Simulation summary

Within r²SCAN+D3(BJ), Se4O9 (R-3) (-2% biaxial strain in the (0001) plane) is found to have a lowest zone-centre optic mode frequency (negative when imaginary) of 71.58 cm^-1.